Computed values

* LuBiO2 (R-3m): HSE06 + spin-orbit coupling undoped Seebeck coefficient with scattering by density of states (300 K) 1 μV/K, undoped Seebeck coefficient with scattering by density of states (600 K) 3 μV/K, undoped Seebeck coefficient with scattering by density of states (900 K) 6 μV/K